PtInGa4 (P21/m, monoclinic) by r²SCAN -> energy above hull 76 meV/atom, cohesive energy 3.48 eV/atom, states at Fermi level 0.30 per eV per atom, unenhanced Sommerfeld coefficient 4.26 mJ/(mol K²), density 8.82 g/cm³, formation energy with spin-orbit coupling -0.239 eV/atom
AgHgBeInTe4 (I-4, tetragonal) by a learned potential, harmonic, on a structure that the potential relaxed and DFT didn't -> ratio of the lowest phonon gap's upper edge to its lower (1 if there is no gap) by a learned potential 2.29, zero-point energy by a learned potential 26.6 meV per atom, vibrational entropy at 298 K by a learned potential 341.6 J/(mol K)
VCu2Zn (P4/mmm, tetragonal) by PET-OMat, harmonic, on a structure that the potential relaxed and DFT didn't -> ratio of the lowest phonon gap's upper edge to its lower (1 if there is no gap) by a learned potential 1, zero-point energy by a learned potential 31.0 meV per atom, vibrational entropy at 298 K by a learned potential 130.8 J/(mol K)
YNiP (P63/mmc, hexagonal) by r²SCAN -> vibrational entropy (50 K) 5.1 J/(mol K), vibrational entropy (100 K) 24.0 J/(mol K), vibrational entropy (200 K) 60.0 J/(mol K), vibrational entropy (298 K) 86.1 J/(mol K), vibrational entropy (600 K) 135.9 J/(mol K), vibrational entropy (1000 K) 173.4 J/(mol K)